compound; space group; method; result
La3AlVSe7; P63; r2SCAN+rVV10; unit cell volume (24 atoms) 611.5 Å³
monoclinic MgK2GeSe2S2; C2; vdW-DF2; unit cell volume (Z = 2) 443.2 Å³
tetragonal AlGa2InSb4; I-4; PET-OMAD-S (machine-learned potential); "unit cell volume 481.2 Å³; number of formula units Z 2; volume per atom 30.08 Å³"
tetragonal Ga2LuLaS6; P4/mmm; SevenNet-l3i5 (machine-learned potential); "unit cell volume 206.6 Å³; number of formula units Z 1"